{"compound": "Rb-Au-Hg compound Rb2Au3Hg", "space_group": "Pmma, no. 51", "method": "r²SCAN", "unit cell volume (Z = 2) [Å³]": 351.1}